Computed values

At the r2SCAN level, tetragonal BaLa2MnS5 [#140] shows a density of 4.71 g/cm^3, an E_hull (compound itself excluded from the hull) of -16 meV atom⁻¹ and a cohesion energy of 5.32 eV per atom. According to r²SCAN+rVV10, a-Hf0.85Al0.15O1.93 (remark: a learned potential made the glass) has a density of 8.78 g/cm^3. According to HSE06, cubic Rb2KIrBr6 [#225] has a density of 4.182 g/cm^3, a nearest-neighbor distance averaged over all atoms of 2.844 Å, a lattice parameter a of 11.19 Å and an avg. distance from Rb to its 12 NNs of 3.968 Å. At the r2SCAN level, orthorhombic Hf8InGaC4Te2 [#44] shows a density of 11.57 g/cm^3, a nearest-neighbor distance averaged over all atoms of 2.463 Å, a lattice parameter a of 3.397 Å, a b-axis length of 27.48 Å, a unit-cell parameter c of 5.890 Å and an avg. distance from Ga to its 6 NNs of 3.037 Å.